When two-layer CdC4N2H4Cl2 is calculated with r2SCAN+rVV10 (remark: this method failed a lab check: normal stiffness), the out-of-plane interlayer force constant per unit area is 60.2 GPa/nm.